Simulation summary

MnRu₃Ir₂ in P2/m by TASK -> density of electronic states g(E) within roughly 0.4 eV on either side of the Fermi level 0.840 states/eV per atom, degree of spin polarisation around EF 14.05 %, maximum site-projected spin moment 3.608 μ_B
LaSbSe in P4/nmm by r2SCAN+rVV10 -> lightness in the CIE L*a*b* color space 64